HfGeO4 (I41/a)
functional: r2SCAN meta-GGA
cell volume: 247.9 Å³
number of atoms in the cell: 24

orthorhombic Ca3IrSr6 (Cmcm)
functional: r2SCAN meta-GGA
cell volume V (40 atoms): 1868 Å³

Ti3Te7 (C2/m)
functional: r²SCAN+rVV10
unit-cell volume (80 atoms): 2260 Å³

MnIr3 (I4/mmm)
functional: r2SCAN meta-GGA
unit-cell volume (Z = 2): 111.6 Å³

Na2Hf3Cl8 (R3m)
functional: r2SCAN meta-GGA
unit cell volume (hexagonal axes): 892.3 Å³
number of atoms in the cell: 39

elpasolite-type AgCs2F6In
functional: MACE-MPA-0 (machine-learned potential)
conventional cell volume (Z = 4): 794.1 Å³
volume per atom: 19.85 Å³

2H-MoS2 (P63/mmc)
functional: r²SCAN+rVV10
volume of the conventional unit cell (Z = 2): 109.3 Å³

ScCuIn5 (P4/mmm)
functional: r2SCAN meta-GGA
volume of the unit cell (7 atoms): 154.6 Å³

Co2B (I4/mcm)
functional: DFT-LDA
conventional cell volume (12 atoms): 97.51 Å³

hexagonal OV (P6_3/mmc)
functional: r²SCAN+U
unit-cell volume: 80.80 Å³
number of formula units Z: 4

monoclinic Cl6K3Na2Tl (C2/m)
functional: r²SCAN+rVV10
unit cell volume (24 atoms): 666.2 Å³

trigonal Mo2Nb2S5Se3 (P3m1)
functional: GFN1-xTB (tight binding)
remark: doubtful: it relaxed to a cell whose proportions differ from the given one's by over 8%
volume of the conventional unit cell: 211.2 Å³
number of atoms in the cell: 12
volume per atom: 17.60 Å³

triclinic NaO4Rb (P-1)
functional: r2SCAN meta-GGA
cell volume: 203.3 Å³
number of atoms in the cell: 12
volume per atom: 16.94 Å³

rock-salt CdTe (Fm-3m)
functional: AM05
volume of the conventional unit cell: 218.5 Å³
number of formula units Z: 4

monoclinic Al3As7In2Sc2 (Cm)
functional: PET-OMat-S (machine-learned potential)
unit cell volume (Z = 2): 584.5 Å³

trigonal HgTe2Zn (P3m1)
functional: Stillinger-Weber (force field)
unit cell volume (8 atoms): 247.1 Å³
volume per atom: 30.89 Å³